DFT results

* SiGe2N4 (R3m): DFT-PBEsol cell volume (hexagonal axes) 394.3 Å³, number of atoms in the cell 42, volume per atom 9.388 Å³
* orthorhombic BaGeO6Zr2 (Pmm2): AM05 cell volume 144.0 Å³, number of formula units Z 1, volume per atom 14.40 Å³